Calculated properties

## Sr2OsO5(OH) (space group P1)
HSE06 results
calculated least direct gap: 1.66 eV

## Cs3Fe2S4 (space group Pnma)
r2SCAN+rVV10 results
shear modulus: 13.2 GPa
Young's modulus: 33.9 GPa
Poisson ratio: 0.28
density: 3.98 g/cm³
hydrostatic bulk modulus: 25.6 GPa
universal anisotropy index: 0.19

## In4Bi3 (space group I-43d)
r2SCAN+rVV10 results
net magnetic moment: 0.0 μB per atom

## W2Mo2P5As3 (space group Cm), under an applied pressure of 1.5 GPa
PET-OMAD-S (machine-learned potential) results
volume: 15 Å³ per atom

## Pr3InO (space group Pm-3m)
r2SCAN results
elastic constant (C11): 144 GPa
elastic constant (C12): 43.6 GPa
elastic constant (C44): 41.8 GPa

## Rb3Mn2F7 (space group I4/mmm)
r2SCAN+U results
mean electron effective mass: 0.51 electron masses

## NbVMo2 (space group Pmma)
r2SCAN results
electrons per atom (filled shells, Nb 4d): 4.2
band centre from the Fermi level (filled shells, Nb 4d): -2.22 eV
electrons per atom (filled shells, V 3d): 3.8
band centre from the Fermi level (filled shells, V 3d): -1.57 eV
electrons per atom (filled shells, Mo 4d): 5.3
band centre from the Fermi level (filled shells, Mo 4d): -2.10 eV

## Nb2GeB (space group P63/mmc)
r2SCAN results
absorption of a small sphere in water (400 to 700 nm): 11 μm²/μm³
absorption of a small sphere in water (700 to 1350 nm): 5.4 μm²/μm³

## In5P3Sb2 (space group Imm2), +4.5% biaxial strain in the (001) plane, other dimensions held
PET-MAD-S 1.6 (machine-learned potential) results
energy relative to the unstrained cell: 39.90 meV/atom
mean in-plane stress, positive in tension: 4.466 GPa

## Fe2Al3 (space group I4/mmm), (001) face, 7.1 Å slab
PBEsol results
calculated band gap: 0.0 eV

## LaMg5Sb9Se9S11 (space group P1), (001) face
r2SCAN results
surface energy: 0.1 J/m²

## amorphous Ga2Hf2O7 on InGaAs2
r2SCAN results
remark: a learned potential made the glass; this method failed its lab check
insulator density: 7.171 g/cm³
insulator's optical permittivity: 3.766